Calculated properties

formula	space group	functional	volume of the unit cell (Z = 4) [Å³]
NiO	Fm-3m	revTPSS	71.84